Calculated properties

1. M'-LuTaO4 in P2/c: HSE06+BSE (remark: doubtful) binding energy E_b of the lowest-energy direct exciton 1.081 eV, lowest bright exciton energy 5.203 eV, index of refraction at 589 nm (excitons included) 2.196
2. Be5ZnO6 (beryllium zinc oxide) in P31m: HSE06+BSE binding energy E_b of the lowest-energy direct exciton 0.658 eV, lowest bright exciton energy 6.467 eV, index of refraction at 589 nm (excitons included) 1.763
3. antifluorite Rb2O in Fm-3m: HSE06+BSE binding energy E_b of the lowest-energy direct exciton 0.616 eV, lowest bright exciton energy 2.731 eV, index of refraction at 589 nm (excitons included) 2.161
4. cristobalite-type PNO in I2_12_12_1: HSE06+BSE binding energy E_b of the lowest-energy direct exciton 0.975 eV, lowest bright exciton energy 6.258 eV, index of refraction at 589 nm (excitons included) 1.833